Computed values

At the PBEsol level, tetragonal VO (P4/nmm) shows a unit cell volume (4 atoms) of 34.79 Å³.
According to r2SCAN, rhombohedral Y2Hf2N3 (R-3m) has a unit cell volume (hexagonal axes, 21 atoms) of 314.4 Å³.
According to r2SCAN, tetragonal Hf2FePt (P4/mmm) has a unit cell volume (4 atoms) of 68.24 Å³.
At the r2SCAN level, Sc11Ga20VO48 (F222) shows a unit cell volume (Z = 4) of 3398 Å³ and a volume per atom of 10.62 Å³.
At the PBE0 level, rhombohedral LiBaB9O15 (R-3c) shows a unit cell volume (hexagonal axes) of 1806 Å³, a number of formula units Z of 6 and a volume per atom of 11.58 Å³.
According to MS-PBEl, NiAs-type CrTe has a unit cell volume (4 atoms) of 94.01 Å³.
According to HSE06, cubic AlSe (Fm-3m) has a unit cell volume (8 atoms) of 159.0 Å³ and a volume per atom of 19.87 Å³.
According to r2SCAN, CrAu4 (I4/m) has a unit cell volume (10 atoms) of 171.7 Å³.
According to MACE-MPA-0 (machine-learned potential), Cu2InGaO4 (P-3m1) has a unit cell volume of 103.6 Å³ and a number of atoms in the cell of 8.
At the LDA level, TiPd5 (Cmmm) shows a unit cell volume of 169.9 Å³ and a number of formula units Z of 2.
At the rVV10 level, trigonal MnNiPdO6 (P312) shows a unit cell volume of 97.55 Å³ and a number of formula units Z of 1.
According to HSE06, monoclinic Na2MgSiO4 (Pc) has a unit cell volume of 202.7 Å³, a number of atoms in the cell of 16 and a volume per atom of 12.67 Å³.